Computed values

Co2Fe (P-1); r2SCAN; volume per atom 11.2 A^3/atom
ThB4 (P4/mbm); derived from the RPA on the volume (on r2SCAN's orbitals); thorium mass per unit volume (RPA) 7.16 g/cm^3
CrSnSe2 (R-3m); r2SCAN; main component V_zz of the EFG tensor at Cr 0.53 ×10²¹ V/m²; Cr quadrupolar asymmetry parameter η_Q 0.61; absolute value of the nuclear quadrupole coupling constant of chromium 1.93 MHz; highest-frequency Cr NQR line 1.02 MHz; main component V_zz of the EFG tensor at Sn 7.78 ×10²¹ V/m²; Sn quadrupolar asymmetry parameter η_Q 0.18
VO (R-3); r2SCAN (remark: the magnetic order is undecided); net magnetic moment μ 0.00 μB/atom
W3Ta2Nb (Cmm2); PET-OMAD-S (machine-learned potential) (remark: without LO-TO splitting); highest phonon wavenumber at q = 0 (without LO–TO splitting) 203 1/cm
CdCu2SiSeTe3 (Cm), -2% uniaxial strain along [100]; evGW0@r2SCAN; computed energy gap 0.98 eV
Sr2CaWO6 (P21/c); r2SCAN; electronic dielectric constant 3.98; vibrational part of the static dielectric constant 15.8; RI 2.00; birefringence 0.018; below-gap reflectance 0.110; high-frequency polarizability α_∞ 16.5 Å³ per formula unit
inverse Heusler Mn2CoSi (F-43m); r2SCAN; shear modulus G 117 GPa; Young's modulus 284 GPa; Poisson's coefficient ν 0.22; density ρ 7.30 g/cm^3; bulk modulus 168 GPa; universal anisotropy factor A_U 0.19
ordered SnSe0.5Te0.5 (Cm), on the lattice of Pb2SeTe; rev-vdW-DF2; energy at which optical absorption first reaches 10 per micrometre 1.060 eV; 589 nm reflectivity 56.76 %; refractive index at 589 nm 4.337; k at 589 nm 3.411; refractive index at 193 nm 0.883; k at 193 nm 1.673
Ga5Co4Rh (P4/mmm); PBEsol (remark: without LO-TO splitting); highest phonon wavenumber at q = 0 (without LO–TO splitting) 265 1/cm
CuNa2O2 (Immm); r2SCAN+U; asymptotic Curie temperature -9.0 K
MgBi2Se4 (R-3m); r2SCAN+rVV10; pressure derivative of the band gap -121 meV/GPa; computed volume deformation potential of the band gap a_V 4.21 eV; computed volume deformation potential of the minimum direct band gap 4.21 eV; bulk modulus 34.9 GPa
Cs2FeCrC6N6 (Fm-3m); r2SCAN; electron effective mass m_n* (density of states) 7.8 mₑ; effective DOS N_c (T = 300 K) 5.5e+20 per cm³; separation between the lowest conduction band and the next one of the same spin 0.00 eV; spin splitting between the conduction band edges 1.09 eV; hole mass 3.4 mₑ; hole DOS mass m_dh 3.6 mₑ
ordered Zr0.75Ti0.25O2 (I-42m), Ti-site Mn (Mn_Ti); r2SCAN, against HSE06's band edges; defect donor level below the conduction band edge 3.52 eV; acceptor ionization energy ΔE_A from the valence band edge 2.76 eV; deepest defect level measured from the nearest band edge 2.37 eV
ferroelectric orthorhombic HfO2, Hf-site Li (Li_Hf); r2SCAN with HSE06 band edges; no-phonon line energy for electron trapping by the defect in charge state -1 4.32 eV; lattice relaxation energy for electron capture by the -1 charge state 3.86 eV; mean phonon energy of the q → q − 1 electron-capture transition with q = -1 59 meV; lower-bound Huang-Rhys factor for capture of an electron by the defect with charge -1 65.2; classical electron capture barrier ΔE_b (initial charge -1) 0.01 eV
CdSrO2 (P3121); SCAN+rVV10; volume per atom 17.8 A^3/atom
SnHgCuAgS4 (I-4); r2SCAN; density of states at the Fermi energy 0.003 per eV per atom
Ba2CuAu2 (C2/m); r2SCAN; elastic tensor component C11 60.7 GPa; elastic tensor component C12 28.6 GPa; elastic tensor component C13 24.9 GPa; elastic tensor component C22 64.6 GPa; elastic tensor component C23 32.9 GPa; elastic tensor component C33 56.0 GPa
YbSb2O4Cl (P4/mmm); r2SCAN; minimum antimony–oxygen bond distance d_min 2.15 angstrom; minimum ytterbium–oxygen bond distance d_min 2.32 angstrom; minimum antimony–chlorine bond distance d_min 3.29 angstrom
RuW4Ta2 (R-3m); PET-OMat-S (machine-learned potential); shear modulus (VRH average) 114.7 GPa; Young's modulus (Voigt–Reuss–Hill average) 300.6 GPa; elastic constant C11 419.5 GPa; elastic constant C12 191.4 GPa; elastic constant C13 190.8 GPa; elastic constant C33 394.1 GPa
PtLiCsCl6 (P312); r2SCAN+rVV10; formation enthalpy -1.40 eV/atom
KVS2O8 (R-3); r2SCAN+U; vibrational free energy F_vib at T = 50 K 91 meV atom⁻¹; vibrational free energy F_vib at T = 100 K 89 meV atom⁻¹; vibrational free energy F_vib at T = 200 K 80 meV atom⁻¹; vibrational free energy F_vib at T = 298 K 64 meV atom⁻¹; vibrational free energy F_vib at T = 600 K -15 meV atom⁻¹; vibrational free energy F_vib at T = 1000 K -171 meV atom⁻¹
VTiP (Pnma); r2SCAN; R(450 nm) 51 %; R(550 nm) 54 %; R(633 nm) 57 %; R(650 nm) 57 %
Ti4CSb2N (P-3m1); r2SCAN; density of states at the Fermi energy 0.49 per eV per atom